DFT results

| Formula | Symmetry | Method | Result |
|---|---|---|---|
| YAs2P | Pm | r²SCAN | cell volume V 84.72 Å³; number of formula units Z 1 |
| Zr3HfBa6O14 | Amm2 | MACE-MPA-0+D3(BJ) (machine-learned potential) | volume of the conventional unit cell 781.5 Å³; number of formula units Z 2 |
| GaPdMg3 | Pmmn | r²SCAN | unit-cell volume 187.8 Å³; number of atoms in the cell 10; volume per atom 18.78 Å³ |
| Ge2SeTe | R-3m | SevenNet-l3i5 (machine-learned potential) | unit cell volume (hexagonal axes) 599.9 Å³; number of formula units Z 6; volume per atom 24.99 Å³ |
| NiZnLa2O6 | P21/c | r2SCAN+U | cell volume V (20 atoms) 230.2 Å³; volume per atom 11.51 Å³ |
| AlRh5Nb2 | Pbam | r²SCAN | cell volume (16 atoms) 233.1 Å³; volume per atom 14.57 Å³ |
| PdCu3N | Pm-3m | GGA-PBE | volume of the unit cell (Z = 1) 58.82 Å³ |
| Ru3ZrB | Pm-3m | SevenNet-l3i5 (machine-learned potential) | unit cell volume (5 atoms) 70.05 Å³ |
| Pd2LaGe2 | I4/mmm | r²SCAN | unit cell volume 194.7 Å³; number of formula units Z 2 |
| CdHgBa4As4 | Cm | r²SCAN | cell volume (20 atoms) 657.8 Å³ |
| PtFe2 | Cmmm | r²SCAN | unit cell volume 161.3 Å³; number of atoms in the cell 12; volume per atom 13.44 Å³ |
| B2 MgAu | Pm-3m | PBE+D4 | unit cell volume 35.21 Å³; number of formula units Z 1 |